[DFT (r2SCAN)] Co12Nb2P7 (P-6): energy above hull = 0.0 meV/atom, cohesive energy = 5.04 eV/atom, states at Fermi level = 0.37 per eV per atom, unenhanced Sommerfeld coefficient = 18.5 mJ/(mol K²), density = 7.85 g/cm³
[DFT (r2SCAN)] Ni6ScSi4 (P-6m2): energy above hull = 0.0 meV/atom, cohesive energy = 5.28 eV/atom, states at Fermi level = 0.47 per eV per atom, unenhanced Sommerfeld coefficient = 12.2 mJ/(mol K²), density = 6.39 g/cm³
[DFT (r2SCAN)] Cr2MnNRu (Amm2): energy above hull = 213 meV/atom, cohesive energy = 4.45 eV/atom, states at Fermi level = 0.57 per eV per atom, unenhanced Sommerfeld coefficient = 6.75 mJ/(mol K²), density = 7.72 g/cm³
[DFT (r2SCAN)] BPtRh (Fdd2): energy above hull = 31 meV/atom, cohesive energy = 6.11 eV/atom, states at Fermi level = 0.47 per eV per atom, unenhanced Sommerfeld coefficient = 3.30 mJ/(mol K²), density = 13.97 g/cm³, formation energy with spin-orbit coupling = -0.327 eV/atom
[DFT (r2SCAN)] Al2Ni3Zn (P4/mmm): energy above hull = 0.0 meV/atom, cohesive energy = 4.31 eV/atom, states at Fermi level = 0.45 per eV per atom, unenhanced Sommerfeld coefficient = 6.36 mJ/(mol K²), density = 7.00 g/cm³
[DFT (r2SCAN)] CoHfNiZr (F-43m): energy above hull = 100 meV/atom, cohesive energy = 5.69 eV/atom, states at Fermi level = 0.77 per eV per atom, unenhanced Sommerfeld coefficient = 7.28 mJ/(mol K²), density = 9.97 g/cm³, formation energy with spin-orbit coupling = -0.340 eV/atom
[DFT (r2SCAN)] Pd2Sc (Pnma): energy above hull = 1 meV/atom, cohesive energy = 4.98 eV/atom, states at Fermi level = 0.41 per eV per atom, unenhanced Sommerfeld coefficient = 2.91 mJ/(mol K²), density = 8.72 g/cm³
[DFT (r2SCAN)] B2MoNb (Pmc2_1): energy above hull = 14 meV/atom, cohesive energy = 6.79 eV/atom, states at Fermi level = 0.43 per eV per atom, unenhanced Sommerfeld coefficient = 4.08 mJ/(mol K²), density = 8.05 g/cm³